Computed values

La2CuO4 in Cmce / DFT (r2SCAN) / density: 7.02 g/cm³ / energy above competing phases: 32 meV/atom / states at Fermi level: 0.15 per eV per atom; vs experimental value: density 7.03 g/cm³ (single crystal, annealed in N2)
C18H26Cl2N2 in #2 / r2SCAN+rVV10 / quadrupole coupling size (Cl): 7.20 MHz / highest NQR line (Cl): 3.75 MHz
yttrium aluminum silicide Y3Al3Si2 in #63 / DFT (r2SCAN) / bulk modulus: 79 GPa
Y3Mg2RhIr2Sn in Amm2 / DFT (r2SCAN) / field gradient Vzz (Sn): 2.39 ×10²¹ V/m² / field gradient's asymmetry (Sn): 0.92
intermetallic Ta2Ir in #139, -2% uniaxial strain parallel to [001] / MN12-L / density of states within about 0.2 eV of the Fermi level: 1.005 states/eV per atom / mean Fermi velocity: 3.400 10⁵ m/s
FeW3P6O24 in #1 / r2SCAN+U and HSE06 (remark: signs depend on the cell's orientation) / piezoelectric strain coefficient (d21): 1.3 pC/N / piezoelectric strain coefficient (d22): 0.4 pC/N / piezoelectric strain coefficient (d23): -2.8 pC/N / piezoelectric strain coefficient (d24): -2.0 pC/N / piezoelectric strain coefficient (d25): -1.9 pC/N / piezoelectric strain coefficient (d26): 1.6 pC/N
yttrium aluminum nitride Y2Al25N27 in #44 / hybrid DFT (HSE06) / theoretical band gap: 3.9 eV
Ca3Ti2O7 in I4/mmm / hybrid DFT (HSE06) / electronic permittivity: 4.50 / refractive index: 2.12 / birefringence: 0.005 / reflectance below the gap: 0.129 / electronic polarisability: 18.5 Å³ per formula unit; vs experimental value: Ca3Ti2O7 (Cmc21): refractive index 2.22 (at 589 nm, in the basal plane)
thallium calcium bromide Tl2CaBr4 in #55 / r2SCAN+rVV10 / energy above hull: 14 meV/atom / cohesive energy: 3.37 eV/atom / density: 5.37 g/cm³ / formation energy with spin-orbit coupling: -1.483 eV/atom
MgLu2GeO6 in R-3 / PET-OMat-S (machine-learned potential) / lowest optical phonon at the zone centre (negative if imaginary): 108.5 cm⁻¹ / mean lattice thermal conductivity at 300 K: 4.128 W/(m K) / lattice thermal conductivity across the c axis at 300 K: 4.716 W/(m K) / lattice thermal conductivity along the c axis at 300 K: 2.951 W/(m K) / mean lattice thermal conductivity at 300 K with a single isotope of each element: 4.143 W/(m K)
chalcopyrite CaGeN2(001)/cubic BaO(100) heterojunction / r2SCAN+rVV10 with HSE06 band edges / valence offset (film less substrate): 0.872 eV / conduction offset (film less substrate): 1.65 eV
Fe6GeB2 in #71 / DFT (r2SCAN) / magnetisation: 1.78 T / spin polarisation at Fermi level: -42 %